Computed values

According to HSE, trigonal FeBaSbO<sub>6</sub> in P312 (ferromagnetic (10-10) planes stacked antiferromagnetically) has a maximum local spin moment of 2.861 Bohr magnetons.